First-principles data

| Crystal | Symmetry | Theory | Result |
|---|---|---|---|
| Mg3Zr4Si2 | Amm2 | DFT (r2SCAN) | volume of the unit cell (18 atoms) 375.5 Å³ |
| L12 Pt3Ga | Pm-3m | SCAN | volume of the unit cell 57.55 Å³; number of atoms in the cell 4 |
| hexagonal AgLaO2 | P6_3/mmc | PET-MAD-S 1.6 (machine-learned potential) | volume of the unit cell (Z = 2) 128.5 Å³ |
| monoclinic Cs3RbAuI2Cl | Pm | r2SCAN+D4 | volume of the unit cell 393.6 Å³; number of atoms in the cell 8 |